DFT results

Compound  Symmetry  Method  Remark  Heat of formation [eV atom⁻¹]  experiment
Au₂F₆O₂  P1̄, triclinic  r2SCAN+rVV10  -  -0.94  -
Mg₂SiSnSr₂  P2₁/m, monoclinic  r2SCAN  -  -0.56  -
Ga₃HfZn₃  R3̄m, rhombohedral  PBEsol  -  -0.19  -
TeZn  P6₃mc, hexagonal  HSE06  doubtful: it includes the strain energy of another functional's geometry  -0.62  TeZn (zincblende, F-43m): formation enthalpy -120.5 kJ/mol (298 K)
Sr2NiZn7  P-4m2  r2SCAN  -  -0.19  -
cubic Br₄Ti  -  HSE06  -  -1.36  formation enthalpy -620 kJ/mol
AsBiO₈Ta₂  P1̄, triclinic  PBEsol  -  -2.24  -
Co₇Ni₂Rh  P3m1, trigonal  mBEEF  doubtful: it includes the strain energy of another functional's geometry  0.01  -